Simulation summary

Within DFT-r2SCAN, Cr3IrNb2 in P63/mmc, hexagonal is found to have a cell volume of 175.7 Å³ and a number of atoms in the cell of 12.